DFT results

tetragonal Tc₄LaCaSi₄ [P4/nmm, No. 129] / r²SCAN (remark: the magnetic order is undecided) / magnetic moment 0.58 μB/formula unit